Computed values

* Ag$_{2}$CdGeTe$_{3}$Se (space group Cm), mobile holes (h⁺): r2SCAN with spin–orbit coupling (remark: The undoped crystal's own electrons and holes change the coefficient by 10 μV/K or more up to 10¹⁸ per cm³ at 300 K, up to 10¹⁹ at 600 K and up to 10²⁰ at 900 K, and the second set's often at heavier doping and lower temperature too. Those values, of which some even have their sign reversed, hang on the gap, and on giving electrons and holes the same relaxation time. r2SCAN usually makes a gap too narrow. HSE06 gives these bands a gap of 0.50 eV) maximum PF/τ at 300 K with a Seebeck coefficient of at least 100 μV/K in magnitude 4.8 ×10¹⁰ W/(m K² s)
* Sr$_{2}$Au$_{4}$Zn$_{3}$Sn (space group P-4m2): DFT-r2SCAN g(E$_{F}$) 0.35 per eV per atom
* Ge4SeS3 (space group Cm): DFT-HSE06 calculated E$_{g}$ 0.96 eV
* Rb2IrNb3O12 (space group R-3m): DFT-r2SCAN O 2p PDOS per atom integrated over occupied states 4.8, E$_{F}$-referenced center of mass of the occupied O 2p partial DOS -2.75 eV